First-principles data

[r2SCAN] orthorhombic ordered ScSb0.75As0.25 (Cmmm, no. 65): D(E_F) = 0.14 per eV per atom
[r2SCAN] monoclinic Ba2C2O6 (C2/m, no. 12): high-frequency dielectric constant ε_∞ (r2SCAN) = 2.78
[r2SCAN] MnPt8 (I4/mmm), (100) surface, ending in 3 Pt over 3 Pt and, on the other side, ending in MnPt2 over 3 Pt: mean surface excess energy per unit area = 2.11 J/m^2, mean tensile surface stress averaged over in-plane directions = 1.6 N/m
[HSE06 + SOC] orthorhombic Pd3Cs2Se4 (Fmmm, no. 69), CB electrons: thermoelectric power (TEP) at 900 K with doping of 1e+18 per cubic centimetre = -742 uV/K, thermoelectric power (TEP) at 900 K with doping of 1e+19 per cubic centimetre = -543 uV/K, thermoelectric power (TEP) at 900 K with doping of 1e+20 per cubic centimetre = -345 uV/K, thermoelectric power (TEP) at 900 K with doping of 1e+21 per cubic centimetre = -148 uV/K